Simulation summary

La2Co2Pb [R-3m]
functional: GGA-PBEsol
cell volume (hexagonal axes, Z = 3): 429.2 Å³

MgSnO2 [Pm]
functional: rev-vdW-DF2
cell volume: 127.2 Å³
number of atoms in the cell: 8

V2OCl2 [P-3m1]
functional: r2SCAN+rVV10
cell volume (5 atoms): 78.75 Å³

LaNi2Sb2 [P4/nmm]
functional: GGA-PBEsol
cell volume: 196.7 Å³
number of atoms in the cell: 10